InMnGaF6 (P312) was studied in AM05, where its total spin moment per formula unit equals 5.00 μB.
Within r2SCAN, Zr2Pd2Ag (I4/mmm) is found to have a total magnetization per formula unit of 0.00 μ_B.
CsCd4As3 (R-3m) was studied in r²SCAN+rVV10, where its total spin moment equals 0.00 μB/formula unit.
Within r2SCAN, ZnNiF4 (Cmmm) is found to have a total magnetic moment of 0.00 μB/formula unit.
Sm7Tl6Si2 (Cmmm) was studied in r2SCAN (remark: 4f moments left out), where its net moment per formula unit equals 0.00 μB.
Within SCAN, Ba2MgIrO6 (Fm-3m) (remark: not the ground state) is found to have a net moment per formula unit of 0.00 μB.
CuCrNbO4 (C2221) was studied in PBE+U, where its total magnetization per formula unit equals 0.00 μ_B.
Within PBEsol, MoMnGe (P-62m) (remark: another spin order may be lower) is found to have a total magnetic moment of 1.50 μB/formula unit.
Within r²SCAN+rVV10, Sc4PtCo2Ga (R-3m) (remark: another spin order may be lower) is found to have a total spin moment of 1.59 μB per formula unit.
Li2AgSbS4 (I-42m) was studied in r2SCAN, where its total spin moment equals 0.00 μB/formula unit.
Within PBE+U, chromium(III) sulfate (R-3) (remark: in its own antiferromagnetic order) is found to have a total magnetic moment of 0.00 μB per formula unit.
Within r2SCAN, Co3Sn2Se2 (R-3m) is found to have a magnetic moment of 1.00 μB/formula unit.